Computed values

compound  space group  case  theory  half the trace of the surface stress tensor (tensile positive) [N/m]
BiInS2  R-3m  (10-11) surface, ending in half a plane of Bi over S  r2SCAN+rVV10  0.8
BiSn3Se6  P21/m  (100) surface, ending in Sn over Se and SnSe  r2SCAN+rVV10  0.8
YAgTe2  P-42_1m  (101) slab, outermost layer Te, subsurface AgTe  r2SCAN+rVV10  0.4
Sc8CoCu2  C2/m  (010) slab, outermost layer Sc8CoCu2, subsurface Sc8CoCu2  r²SCAN  1.2